compound  symmetry  functional  result
Ti3V2Mo3C8  P63/mmc  r2SCAN meta-GGA  shear modulus 209 GPa; Young's modulus 513 GPa
KCu9Si4  I4/mcm  r2SCAN meta-GGA  shear modulus 69 GPa; Young's modulus 176 GPa
TlBa2F7  P212121  r2SCAN meta-GGA  shear modulus 27 GPa; Young's modulus 70 GPa
ScAuZn4  P6/mmm  r2SCAN meta-GGA  shear modulus 41.1 GPa; Young's modulus 109 GPa; Poisson ratio 0.32; density 8.80 g/cm³; hydrostatic bulk modulus 102 GPa; universal anisotropy index 0.98
CuTa2O6  Immm  r2SCAN meta-GGA  shear modulus 113 GPa; Young's modulus 287 GPa; Poisson ratio 0.27; density 8.14 g/cm³; hydrostatic bulk modulus 204 GPa; universal anisotropy index 0.96
NiMnO2(OH)  Cmc21  r2SCAN+U  shear modulus 69.9 GPa; Young's modulus 181 GPa; Poisson ratio 0.29; density 4.88 g/cm³; hydrostatic bulk modulus 143 GPa; universal anisotropy index 0.44
Ti4BN2  Cmcm  r2SCAN meta-GGA  shear modulus 148 GPa; Young's modulus 365 GPa
Ba2La2Cu13  R-3m  r2SCAN meta-GGA  shear modulus 11 GPa; Young's modulus 29 GPa
ZnFe(PO4)2  P21/m  r2SCAN+U  shear modulus 35.7 GPa; Young's modulus 87.5 GPa; Poisson ratio 0.22; density 3.78 g/cm³; hydrostatic bulk modulus 52.7 GPa; universal anisotropy index 2.1
La2O2Se  I4/mmm  r2SCAN meta-GGA  shear modulus 28 GPa; Young's modulus 75 GPa
Ru3CuAl4  Pmmm  r2SCAN meta-GGA  shear modulus 119 GPa; Young's modulus 298 GPa; Poisson ratio 0.25; density 7.49 g/cm³; hydrostatic bulk modulus 197 GPa; universal anisotropy index 0.03
MgGa4Al7Nb3O24  Cm  r2SCAN meta-GGA  shear modulus 91 GPa; Young's modulus 231 GPa
Na3AgSe2  Ibam  r2SCAN meta-GGA  shear modulus 12 GPa; Young's modulus 31 GPa
BaInO3  Pm-3m  r2SCAN meta-GGA  shear modulus 46.0 GPa; Young's modulus 122 GPa; Poisson ratio 0.33; density 6.58 g/cm³; hydrostatic bulk modulus 118 GPa; universal anisotropy index 0.97
BaCuF6  P-1  r2SCAN meta-GGA  shear modulus 21.0 GPa; Young's modulus 54.6 GPa; Poisson ratio 0.30; density 4.86 g/cm³; hydrostatic bulk modulus 44.4 GPa; universal anisotropy index 1.9
SrMnAgP  P4/nmm  r2SCAN meta-GGA  shear modulus 23.9 GPa; Young's modulus 61.9 GPa; Poisson ratio 0.29; density 5.30 g/cm³; hydrostatic bulk modulus 49.3 GPa; universal anisotropy index 1.2
CdZnTeSe  R3m  r2SCAN+rVV10  shear modulus 19 GPa; Young's modulus 51 GPa
Er8CoGa3  P63mc  r2SCAN meta-GGA  shear modulus 34.9 GPa; Young's modulus 88.4 GPa; Poisson ratio 0.27; density 9.30 g/cm³; hydrostatic bulk modulus 62.4 GPa; universal anisotropy index 0.49
Ni2Co(PO4)2  P21  r2SCAN+U  shear modulus 56.7 GPa; Young's modulus 145 GPa; Poisson ratio 0.28; density 4.31 g/cm³; hydrostatic bulk modulus 105 GPa; universal anisotropy index 0.46
BaNi3Ir2O12  P-3  r2SCAN meta-GGA  shear modulus 59 GPa; Young's modulus 153 GPa
RhPtSn2  Pmc21  r2SCAN meta-GGA  shear modulus 46.8 GPa; Young's modulus 124 GPa; Poisson ratio 0.33; density 11.6 g/cm³; hydrostatic bulk modulus 103 GPa; universal anisotropy index 2.4
La3Ni2Au2  C2/m  r2SCAN meta-GGA  shear modulus 18.6 GPa; Young's modulus 51.3 GPa; Poisson ratio 0.38; density 9.19 g/cm³; hydrostatic bulk modulus 72.1 GPa; universal anisotropy index 0.55
ZnGaPS  Pmn21  r2SCAN meta-GGA  shear modulus 46 GPa; Young's modulus 115 GPa
Ca3Al4Si2  P-62m  r2SCAN meta-GGA  shear modulus 40.0 GPa; Young's modulus 98.9 GPa; Poisson ratio 0.24; density 2.51 g/cm³; hydrostatic bulk modulus 62.6 GPa; universal anisotropy index 0.43